Simulation summary

Crystal; Symmetry; Functional; Result
CdHg₂STe₂; P3m1, no. 156; GGA-PBE; "volume of the unit cell 197.8 Å³; number of formula units Z 1; volume per atom 32.97 Å³"
HfPt₅; Cmmm, no. 65; r²SCAN; "volume of the unit cell (12 atoms) 190.5 Å³; volume per atom 15.87 Å³"